{"compound": "skutterudite SrRu4Sb12", "system": "V_{Sr} (q = 0) center, Sr-rich", "method": "r²SCAN", "formation energy without structural relaxation [eV]": 3.94, "net magnetic moment change Δμ [μB]": 0.0}
{"compound": "CaHgF4", "space_group": "P4/nmm", "system": "2 + 2 superlattice", "method": "PBEsol", "remark": "doubtful", "harmonic average of the effective mass of holes over crystal directions [m_e]": 3.466}
{"compound": "SiO2(001) (P43212)/ScNbO4(110) stack", "method": "r2SCAN+rVV10 with HSE06 band edges", "ΔEv (SiO2 relative to ScNbO4) [eV]": -0.781, "ΔEc (SiO2 relative to ScNbO4) [eV]": 1.67}
{"compound": "Li2SrCu2Sb2", "space_group": "R-3m", "method": "r²SCAN", "formation enthalpy [eV atom⁻¹]": -0.64}
{"compound": "Ho2FeAl3", "space_group": "R-3m, no. 166", "system": "(21-31)-oriented surface", "method": "r2SCAN+rVV10", "surface energy γ [J/m^2]": 1.69}
{"compound": "tetragonal ZrO2(001)/perovskite CaSnO3(010)", "method": "r2SCAN+rVV10", "work of separation (WoS) [J/m^2]": 1.80, "minimum atom–atom distance between film and substrate [Å]": 2.01, "interface dipole (ID) [eV]": 1.01}
{"compound": "Zr2Ni4ZnAl", "space_group": "P-3m1, no. 164", "method": "BEEF-vdW", "formation enthalpy [eV atom⁻¹]": -0.52}
{"compound": "scheelite-type potassium pertechnetate", "space_group": "I41/a, no. 88", "method": "r²SCAN", "mean atoms-in-molecules (AIM) charge on K [e]": 0.90, "mean atoms-in-molecules (AIM) charge on Tc [e]": 2.62, "mean atoms-in-molecules (AIM) charge on O [e]": -0.88}
{"compound": "Ba2MnZrSe5", "space_group": "Cmc21", "system": "at 300 K", "method": "r2SCAN+rVV10", "phonon thermal conductivity in the a direction inside one 100 nm grain [W/(m K)]": 1.7, "intragrain lattice thermal conductivity along b for a grain size of 100 nm [W/(m K)]": 0.60, "lattice thermal conductivity κL of an individual 100 nm crystallite along the c axis [W/(m K)]": 0.70}
{"compound": "Zn2SnSe4", "space_group": "I-4, no. 82", "system": "Sb_{Sn} center, at the allowed chemical potentials that minimize its formation energy", "method": "r2SCAN+rVV10 with HSE06 band edges", "defect formation energy ΔHD,q (q = +1, EF = EV) [eV]": -0.13, "defect formation energy ΔHD,q (q = 0, EF = EV) [eV]": 0.88, "defect formation energy ΔHD,q (q = -1, EF = EV) [eV]": 2.29, "defect formation energy ΔHD,q (q = -2, EF = EV) [eV]": 4.97}
{"compound": "MgZrAuZn", "space_group": "F-43m, no. 216", "method": "LDA", "formation enthalpy [eV atom⁻¹]": -0.46}
{"compound": "ZrRh4Sn6", "space_group": "I-42m, no. 121", "method": "r²SCAN", "ρλ along the worst axis [×10⁻¹⁶ Ω m²]": 34.5}
{"compound": "K2NiF4-type Ca2SiO4", "space_group": "I4/mmm", "system": "+2% biaxial strain in the (100) plane", "method": "rigid-ion Morse (force field)", "lowest zone-center optical phonon frequency (negative if imaginary) [cm^-1]": 178.4}
{"compound": "PdZn2Al", "space_group": "P63/mmc, no. 194", "method": "r²SCAN", "density of states at the Fermi level [per eV per atom]": 0.21}
{"compound": "Ga3Al3TeSe2S3", "space_group": "P31m, no. 157", "system": "-2% (0001) biaxial strain", "method": "HSE06+D3(BJ)", "lowest zone-center optical phonon frequency (negative if imaginary) [cm^-1]": 63.46}
{"compound": "PbBiNpO6", "space_group": "P42nm, no. 102", "method": "r²SCAN", "computed minimum direct band gap with spin-orbit coupling [eV]": 0.66}
{"compound": "TiMoGe4", "space_group": "C2/m, no. 12", "system": "V_{Mo} (q = 0) center, simulation box of 36 atoms", "method": "HSE06", "near-Fermi-level density of states (DOS, window half-width ≈ 0.4 eV) [states/eV per atom]": 0.360}
{"compound": "TiAl5", "space_group": "P6322, no. 182", "method": "r²SCAN", "hyperbolic bandwidth [eV]": 0.00, "mean interband ε″ (800–2500 nm)": 58}
{"compound": "Cr3Co3B8", "space_group": "Pmm2, no. 25", "method": "r²SCAN", "ρλ along the worst axis [×10⁻¹⁶ Ω m²]": 50.2, "spin polarization P of the electric current [%]": 2}
{"compound": "C10H8AgClN2", "space_group": "C2/c, no. 15", "method": "r2SCAN+rVV10 shifted to the HSE06 gap", "refractive index nb at 589 nm": 1.73, "refractive index at 5° from [001] at a wavelength of 589 nm": 1.98, "refractive index at 589 nm for light polarized almost perpendicular to the bc plane": 2.22}
{"compound": "CaAg5Al7", "space_group": "Imm2", "method": "r²SCAN", "density of states at the Fermi level [per eV per atom]": 0.24}
{"compound": "SrRhGa2", "space_group": "R-3m, no. 166", "method": "r²SCAN", "atomic volume [A^3/atom]": 21.9}
{"compound": "cesium zirconate", "space_group": "Cmcm, no. 63", "system": "valence-band holes", "method": "HSE06+SOC", "(S²σ/τ)_max at T = 300 K [×10¹⁰ W/(m K² s)]": 15, "(S²σ/τ)_max at T = 600 K [×10¹⁰ W/(m K² s)]": 23, "(S²σ/τ)_max at T = 900 K [×10¹⁰ W/(m K² s)]": 24}
{"compound": "Li2Pt", "space_group": "P6/mmm, no. 191", "system": "(21-30)-oriented surface", "method": "r²SCAN", "surface energy γ [J/m^2]": 0.89}